r2SCAN+rVV10 run on U(C2O4)2·2H2O (C2/c, monoclinic) finished: shear modulus = 15.7 GPa, Young's modulus = 41.5 GPa, Poisson ratio = 0.32, density = 3.71 g/cm³, hydrostatic bulk modulus = 22.6 GPa, universal anisotropy index = 14
DFT-r2SCAN run on Co4RhS8 (C2/m, monoclinic) finished: shear modulus = 47.5 GPa, Young's modulus = 121 GPa, Poisson ratio = 0.28, density = 4.93 g/cm³, hydrostatic bulk modulus = 84.8 GPa, universal anisotropy index = 0.88
r2SCAN+rVV10 run on WMo3Te4Se4 (P3m1, trigonal) finished: shear modulus = 33.2 GPa, Young's modulus = 80.1 GPa, Poisson ratio = 0.21, density = 7.80 g/cm³, hydrostatic bulk modulus = 36.7 GPa, universal anisotropy index = 2.9
DFT-r2SCAN run on TaNi7 (P-6m2, hexagonal) finished: shear modulus = 84.4 GPa, Young's modulus = 226 GPa, Poisson ratio = 0.34, density = 10.9 g/cm³, hydrostatic bulk modulus = 228 GPa, universal anisotropy index = 0.26